MoPd₃Cu₂ [P4/mmm, tetragonal] | r2SCAN | D(E_F): 0.62 per eV per atom
V₂Cr₃Si₃ [Ibam, orthorhombic] | r2SCAN | D(E_F): 0.58 per eV per atom